DFT results

Dy6Ni2Pb [Immm] by r²SCAN → hyperbolic bandwidth 0.00 eV, metric chroma (C*) 3, color coordinate L* 76, color coordinate a* 3, CIELAB b* 1, minimum plasma frequency over polarization directions 1.60 eV
BeB4 [Im-3m] by r²SCAN → hyperbolic bandwidth 0.00 eV, metric chroma (C*) 7, color coordinate L* 84, color coordinate a* 4, CIELAB b* 5, minimum plasma frequency over polarization directions 10.01 eV
Na3Cd5 [I-4m2] by r2SCAN+rVV10 → hyperbolic bandwidth 0.00 eV, metric chroma (C*) 2, color coordinate L* 91, color coordinate a* 1, CIELAB b* 1, minimum plasma frequency over polarization directions 3.44 eV
CdSbP [P3m1] by r²SCAN → hyperbolic bandwidth 0.00 eV, metric chroma (C*) 4, color coordinate L* 87, color coordinate a* 3, CIELAB b* 3, minimum plasma frequency over polarization directions 5.75 eV